When ZrHfSe2Te2 in P2/m is calculated with r2SCAN+D3(BJ), the volume of the unit cell is 169.9 Å³ and the number of formula units Z is 1.